compound & space group & method & result \\
\hline
AlN(11$\bar{2}$0)–Au(111) interface & - & r2SCAN+rVV10 with HSE06 band edges & electron injection barrier 3.22 eV \\
ZrMo$_{6}$S$_{8}$ & R$\bar{3}$ & r2SCAN meta-GGA & V$_{zz}$ at the Zr nucleus -15.2 ×10²¹ V/m²; electric field gradient asymmetry η at the zirconium nucleus 0.00; unsigned quadrupole coupling constant (QCC) of Zr 64.6 MHz; max. NQR freq. (Zr) 19.4 MHz; V$_{zz}$ at the Mo nucleus 4.39 ×10²¹ V/m²; electric field gradient asymmetry η at the molybdenum nucleus 0.38 \\
CsHg$_{2}$Np$_{3}$Cl$_{12}$ & C2/m & r2SCAN+U & cesium 5p occupation number per atom 6.0; occupied Cs 5p band centre relative to E$_{F}$ -7.87 eV; mercury 5d occupation number per atom 10; occupied Hg 5d band centre relative to E$_{F}$ -5.29 eV; neptunium 6d occupation number per atom 1.9; neptunium 5f occupation number per atom 4.0 \\
Zr$_{3}$Mn$_{2}$Cu & P4/mmm & r2SCAN meta-GGA & avg. spin mag. moment per Mn (own + induced) 2.34 μB \\